Q: What does r²SCAN+rVV10 give for SnI$_4$ in P$\bar{4}$3m, no. 215?
A: The unit cell volume (5 atoms) is 225.2 Å³ and the volume per atom is 45.03 Å³.

Q: What does r²SCAN+D3 give for TiNF in Pmmn, no. 59?
A: The unit cell volume (6 atoms) is 68.04 Å³.

Task: estimate the DFT (PBEsol) result for GePbCSn in P3m1, no. 156.
Answer: unit cell volume (Z = 1) 88.01 Å³

Task: estimate the DFT (r2SCAN) result for Hg$_2$Ti$_3$B$_4$ in Immm, no. 71.
Answer: unit cell volume 223.6 Å³ and number of atoms in the cell 18

Task: estimate the DFT (r2SCAN) result for Ca2PdRh in Fm-3m.
Answer: unit cell volume (16 atoms) 325.8 Å³ and volume per atom 20.36 Å³

Q: What does r²SCAN+rVV10 give for antiperovskite La3InN in Pm-3m?
A: The unit cell volume is 134.0 Å³ and the number of atoms in the cell is 5.

Task: estimate the DFT (r2SCAN) result for Rb2HgF6 in Fm-3m.
Answer: unit cell volume (Z = 4) 638.6 Å³

Task: estimate the PET-MAD-S 1.6 (machine-learned potential) result for heazlewoodite (Ni$_3$S$_2$).
Answer: unit cell volume (hexagonal axes) 197.1 Å³, number of formula units Z 3 and volume per atom 13.14 Å³

Q: What does DFT (PBEsol) give for Li3Na in Fm-3m?
A: The unit cell volume is 387.2 Å³ and the number of formula units Z is 4.

Task: estimate the DFT-LDA result for SnGeCSi$_2$ in Cm, no. 8.
Answer: unit cell volume 360.3 Å³, number of formula units Z 4 and volume per atom 18.01 Å³

Task: estimate the DFT (PBE) result for Rh$_5$MnSc$_2$C$_2$ in P4/mbm, no. 127.
Answer: unit cell volume (Z = 2) 264.6 Å³

Task: estimate the DFT (PBE) result for CrMoN2 in P-3m1 (remark: doubtful).
Answer: unit cell volume 36.57 Å³ and number of atoms in the cell 4

Task: estimate the DFT (PBE) result for terbium yttrium cobalt silicide (TbY$_3$Co$_4$Si$_4$) in P4mm, #99.
Answer: unit cell volume 210.5 Å³ and number of formula units Z 1

Q: What does DFT (PBE) give for V2O2BrCl in R3?
A: The unit cell volume (hexagonal axes) is 1035 Å³ and the number of formula units Z is 9.

Q: What does PET-OMAD-S+D3(BJ) (machine-learned potential) give for Mg$_3$STe$_2$ in P$\bar{3}$m1, no. 164?
A: The unit cell volume is 130.8 Å³, the number of atoms in the cell is 6 and the volume per atom is 21.81 Å³.

Q: What does DFT (PBEsol) give for ordered Si$_{0.375}$Ge$_{0.625}$O$_2$ in P1, no. 1?
A: The unit cell volume (24 atoms) is 302.9 Å³ and the volume per atom is 12.62 Å³.

Q: What does r²SCAN+rVV10 give for clausthalite (PbSe)?
A: The unit cell volume is 231.5 Å³ and the number of atoms in the cell is 8.

Task: estimate the r²SCAN+rVV10 result for B$_3$N$_2$As in P$\bar{6}$m2, no. 187.
Answer: unit cell volume (12 atoms) 147.5 Å³ and volume per atom 12.29 Å³

Task: estimate the DFT (PBEsol) result for K5RbTe2F2 in I4/mmm.
Answer: unit cell volume (20 atoms) 583.0 Å³

Q: What does DFT (r2SCAN) give for half-Heusler SnAuY?
A: The unit cell volume (12 atoms) is 300.6 Å³.

Task: estimate the WC result for WMoSi4 in P4/mmm.
Answer: unit cell volume (6 atoms) 80.75 Å³

Q: What does DFT (PBEsol) give for Ca in Im$\bar{3}$m, no. 229?
A: The unit cell volume is 80.70 Å³ and the number of atoms in the cell is 2.

Task: estimate the DFT (PBEsol) result for NbHf$_3$O$_8$ in Pm$\bar{3}$m, no. 221.
Answer: unit cell volume (Z = 1) 125.9 Å³

Q: What does r²SCAN+D4 give for Bi$_5$Sb$_3$ in R3m, no. 160?
A: The unit cell volume (hexagonal axes, 24 atoms) is 820.6 Å³.